Calculations on Ba<sub>2</sub>TaN<sub>3</sub> [C2/c, no. 15] (at 300 K) with DFT (r2SCAN) yield a lattice thermal conductivity κ<sub>L</sub> in the a direction of 2.2 W/mK, a phonon thermal conductivity along b of 1.6 W/mK and a phonon thermal conductivity parallel to c of 1.6 W/mK. With r2SCAN+U, we obtain for Ba2Mn2O5 [Pbam] (at 600 K) a lattice thermal conductivity κ<sub>L</sub> in the a direction of 2.9 W/mK, a phonon thermal conductivity along b of 2.8 W/mK and a phonon thermal conductivity parallel to c of 3.9 W/mK. Calculations on Ba<sub>6</sub>Mg<sub>7</sub>H<sub>26</sub> [Immm, no. 71] (at 300 K) with DFT (r2SCAN) yield a lattice heat conductivity of 3.6 W/mK, an isotopically pure lattice thermal conductivity of 3.9 W/mK, a lattice thermal conductivity including grain-boundary scattering (100 nm grains) of 2.4 W/mK, a phonon thermal diffusivity D<sub>ph</sub> of 2.2 mm²/s, a volumetric heat capacity at constant volume of 1.63 MJ/(m³ K) and a heat-capacity-weighted anharmonic linewidth (% of frequency) of 2.7. With DFT (r2SCAN), we obtain for Cr<sub>2</sub>Al [I4/mmm, no. 139] (at 300 K) (remark: metallic, and in good metals electrons carry most of the heat; the lattice part leaves out scattering by electrons, so may be too high) a lattice thermal conductivity κ<sub>L</sub> in the a direction of 60 W/mK, a phonon thermal conductivity along b of 60 W/mK and a phonon thermal conductivity parallel to c of 46 W/mK. Calculations on Tm<sub>2</sub>S<sub>3</sub> [R-3c, no. 167] (at 600 K) with DFT (r2SCAN) yield a lattice heat conductivity of 3.0 W/mK, an isotopically pure lattice thermal conductivity of 3.0 W/mK, a lattice thermal conductivity including grain-boundary scattering (100 nm grains) of 1.9 W/mK, a phonon thermal diffusivity D<sub>ph</sub> of 1.8 mm²/s, a volumetric heat capacity at constant volume of 1.68 MJ/(m³ K) and a heat-capacity-weighted anharmonic linewidth (% of frequency) of 3.9. Calculations on Ca<sub>4</sub>SiN<sub>4</sub> [P2<sub>1</sub>/c, no. 14] (at 600 K) with DFT (r2SCAN) yield a lattice heat conductivity of 2.0 W/mK, an isotopically pure lattice thermal conductivity of 2.1 W/mK, a lattice thermal conductivity including grain-boundary scattering (100 nm grains) of 1.8 W/mK, a phonon thermal diffusivity D<sub>ph</sub> of 0.79 mm²/s, a volumetric heat capacity at constant volume of 2.59 MJ/(m³ K) and a heat-capacity-weighted anharmonic linewidth (% of frequency) of 4.1. Calculations on ferroelectric LiTaO<sub>3</sub> (at 300 K) with DFT (r2SCAN) yield a lattice heat conductivity of 6.7 W/mK, an isotopically pure lattice thermal conductivity of 6.7 W/mK, a lattice thermal conductivity including grain-boundary scattering (100 nm grains) of 5.0 W/mK, a phonon thermal diffusivity D<sub>ph</sub> of 2.2 mm²/s, a volumetric heat capacity at constant volume of 2.98 MJ/(m³ K) and a heat-capacity-weighted anharmonic linewidth (% of frequency) of 2.6. When it is measured, the thermal conductivity is 4.2 W/(m K) (single crystal). With DFT (r2SCAN), we obtain for CuBe2GaSe4 [I-42m] (at 300 K) a lattice heat conductivity of 17 W/mK, an isotopically pure lattice thermal conductivity of 18 W/mK, a lattice thermal conductivity including grain-boundary scattering (100 nm grains) of 7.0 W/mK, a phonon thermal diffusivity D<sub>ph</sub> of 9.0 mm²/s, a volumetric heat capacity at constant volume of 1.88 MJ/(m³ K) and a heat-capacity-weighted anharmonic linewidth (% of frequency) of 0.87. With DFT (r2SCAN), we obtain for Mg<sub>3</sub>ZnO<sub>4</sub> [Cmmm, no. 65] (at 600 K) a lattice heat conductivity of 8.8 W/mK, an isotopically pure lattice thermal conductivity of 8.9 W/mK, a lattice thermal conductivity including grain-boundary scattering (100 nm grains) of 6.2 W/mK, a phonon thermal diffusivity D<sub>ph</sub> of 2.1 mm²/s, a volumetric heat capacity at constant volume of 4.10 MJ/(m³ K) and a heat-capacity-weighted anharmonic linewidth (% of frequency) of 3.7. With DFT (r2SCAN), we obtain for K<sub>2</sub>Si<sub>4</sub>O<sub>9</sub> wadeite (at 600 K) a lattice heat conductivity of 2.8 W/mK, an isotopically pure lattice thermal conductivity of 2.8 W/mK, a lattice thermal conductivity including grain-boundary scattering (100 nm grains) of 2.6 W/mK, a phonon thermal diffusivity D<sub>ph</sub> of 0.93 mm²/s, a volumetric heat capacity at constant volume of 2.98 MJ/(m³ K) and a heat-capacity-weighted anharmonic linewidth (% of frequency) of 4.0. With r2SCAN+rVV10, we obtain for PtGeSeS2 [C2/m] (at 600 K) a lattice heat conductivity of 7.3 W/mK, an isotopically pure lattice thermal conductivity of 7.4 W/mK, a lattice thermal conductivity including grain-boundary scattering (100 nm grains) of 5.0 W/mK, a phonon thermal diffusivity D<sub>ph</sub> of 4.1 mm²/s, a volumetric heat capacity at constant volume of 1.78 MJ/(m³ K) and a heat-capacity-weighted anharmonic linewidth (% of frequency) of 1.6. Calculations on Sn5Se4 [P21/c] (at 300 K) with r2SCAN+rVV10 yield a lattice heat conductivity of 0.55 W/mK, an isotopically pure lattice thermal conductivity of 0.55 W/mK, a lattice thermal conductivity including grain-boundary scattering (100 nm grains) of 0.48 W/mK, a phonon thermal diffusivity D<sub>ph</sub> of 0.39 mm²/s, a volumetric heat capacity at constant volume of 1.40 MJ/(m³ K) and a heat-capacity-weighted anharmonic linewidth (% of frequency) of 5.0. Calculations on ZnInPS [R3m, no. 160] (at 600 K) with DFT (r2SCAN) yield a lattice thermal conductivity κ<sub>L</sub> in the a direction of 5.3 W/mK, a phonon thermal conductivity along b of 5.3 W/mK and a phonon thermal conductivity parallel to c of 6.3 W/mK. With DFT (r2SCAN), we obtain for BaSiO<sub>3</sub> [C2/c, no. 15] (at 600 K) a lattice heat conductivity of 1.5 W/mK, an isotopically pure lattice thermal conductivity of 1.5 W/mK, a lattice thermal conductivity including grain-boundary scattering (100 nm grains) of 1.2 W/mK, a phonon thermal diffusivity D<sub>ph</sub> of 0.70 mm²/s, a volumetric heat capacity at constant volume of 2.16 MJ/(m³ K) and a heat-capacity-weighted anharmonic linewidth (% of frequency) of 4.6. With DFT (r2SCAN), we obtain for Ta<sub>2</sub>FePtSn<sub>2</sub> [I-42d, no. 122] (at 600 K) a lattice heat conductivity of 5.1 W/mK, an isotopically pure lattice thermal conductivity of 5.1 W/mK, a lattice thermal conductivity including grain-boundary scattering (100 nm grains) of 3.4 W/mK, a phonon thermal diffusivity D<sub>ph</sub> of 2.3 mm²/s, a volumetric heat capacity at constant volume of 2.17 MJ/(m³ K) and a heat-capacity-weighted anharmonic linewidth (% of frequency) of 1.1. Calculations on BiIn<sub>2</sub>TaO<sub>8</sub> [Cmmm, no. 65] (at 600 K) with DFT (r2SCAN) yield a lattice heat conductivity of 5.4 W/mK, an isotopically pure lattice thermal conductivity of 5.4 W/mK, a lattice thermal conductivity including grain-boundary scattering (100 nm grains) of 4.3 W/mK, a phonon thermal diffusivity D<sub>ph</sub> of 1.8 mm²/s, a volumetric heat capacity at constant volume of 3.01 MJ/(m³ K) and a heat-capacity-weighted anharmonic linewidth (% of frequency) of 5.1.